Within r2SCAN, HfAu3 in No. 59 is found to have a superconducting gap of 0.019 meV, a London penetration depth of 49 nm, a coherence length of 5000 nm, a Sommerfeld coefficient with phonon enhancement of 5.2 mJ/(K² mol of formula units), a states of both spins at Fermi level of 0.40 per eV per atom and a plasma energy of 4.8 eV.